Simulation summary

Calculations on ScCu₂Sn₂ [I4/mmm, no. 139] with r²SCAN yield a reflectivity (450 nm) of 48 %, a reflectivity (550 nm) of 49 %, a reflectivity (633 nm) of 57 % and a reflectivity (650 nm) of 58 %.

With r²SCAN, we obtain for LiLa₃TiO₇ [P2₁, no. 4] a ρ_calc of 6.21 g cm⁻³, an energy relative to competing phases of 15 meV atom⁻¹ and an energy of cohesion of 6.63 eV per atom.